Formula & Symmetry & System & Functional & Result \\
\hline
NaLa2RbTe4 & P2/m & - & MACE-MPA-0 (machine-learned potential) & lowest optical phonon at the zone centre (negative if imaginary) 39.93 cm⁻¹ \\
ordered Cd$_{0.5}$Hg$_{0.25}$Zn$_{0.25}$S & P3m1, no. 156 & - & HSE & lowest optical phonon at the zone centre (negative if imaginary) 28.06 cm⁻¹ \\
Ga$_{2}$MgTe$_{4}$ & P$\bar{4}$2m, no. 111 & - & GGA-PBEsol & lowest optical phonon at the zone centre (negative if imaginary) 50.47 cm⁻¹; mean lattice thermal conductivity at 300 K 4.032 W/(m K); lattice thermal conductivity across the c axis at 300 K 4.963 W/(m K); lattice thermal conductivity along the c axis at 300 K 2.172 W/(m K); mean lattice thermal conductivity at 300 K with a single isotope of each element 4.121 W/(m K) \\
Al$_{3}$CoSi$_{2}$Y$_{3}$ & P$\bar{6}$2m, no. 189 & - & SevenNet-0 (machine-learned potential) & lowest optical phonon at the zone centre (negative if imaginary) 88.70 cm⁻¹ \\
AgSSeY & P3m1, no. 156 & - & HSEsol & lowest optical phonon at the zone centre (negative if imaginary) 14.97 cm⁻¹ \\
C$_{2}$MoV & R3m, no. 160 & - & GGA-PBEsol & lowest optical phonon at the zone centre (negative if imaginary) 225.5 cm⁻¹; resistivity from phonons at 300 K (in the basal plane) 23.77 μΩ cm; resistivity from phonons at 300 K (along c) 15.59 μΩ cm; electron-phonon coupling constant λ 0.444; electrons' mean free path at 300 K 5.463 nm \\
Al$_{2}$TaZn & I4/mmm, no. 139 & - & GGA-PBEsol & lowest optical phonon at the zone centre (negative if imaginary) 92.96 cm⁻¹ \\
LaLuMgO$_{6}$Si & R3, no. 146 & - & r2SCAN+D4 & lowest optical phonon at the zone centre (negative if imaginary) 108.2 cm⁻¹; mean electronic relative permittivity 4.069; long-wavelength refractive index (mean over directions) 2.017; birefringence (extraordinary less ordinary index) -0.029 \\
Cu$_{7}$Ni$_{2}$ & P$\bar{3}$1m, no. 162 & - & GGA-PBEsol & lowest optical phonon at the zone centre (negative if imaginary) 108.6 cm⁻¹ \\
CaV2O6 & C2/m & -4.5% biaxial strain in the (001) plane & r²SCAN & lowest optical phonon at the zone centre (negative if imaginary) 113.7 cm⁻¹; mean electronic relative permittivity 3.883; long-wavelength refractive index (mean over directions) 1.971 \\
Cu$_{2}$LaY & Fm$\bar{3}$m, no. 225 & - & PET-OMat-S (machine-learned potential) & lowest optical phonon at the zone centre (negative if imaginary) 67.83 cm⁻¹ \\
AlBaCu$_{2}$ & R$\bar{3}$m, no. 166 & +2.25% uniaxial strain along [0001], other dimensions held & GGA-PBEsol & lowest optical phonon at the zone centre (negative if imaginary) 52.62 cm⁻¹ \\
Br$_{6}$K$_{2}$Th & P$\bar{3}$1m, no. 162 & +1% uniaxial strain along [11-20] & HSE06+D3(BJ) & lowest optical phonon at the zone centre (negative if imaginary) -28.24 cm⁻¹ \\
ScAlO3 & P21/m & -3% biaxial strain in the (100) plane & r²SCAN & lowest optical phonon at the zone centre (negative if imaginary) 118.4 cm⁻¹; mean electronic relative permittivity 3.326; long-wavelength refractive index (mean over directions) 1.824 \\
GaSiTi & Cmcm, no. 63 & +1.2% biaxial strain in the (001) plane & SevenNet-0 (machine-learned potential) & lowest optical phonon at the zone centre (negative if imaginary) 62.33 cm⁻¹ \\
Al$_{4}$AsNP$_{2}$ & P$\bar{4}$m2, no. 115 & - & DFT-LDA & lowest optical phonon at the zone centre (negative if imaginary) 86.50 cm⁻¹ \\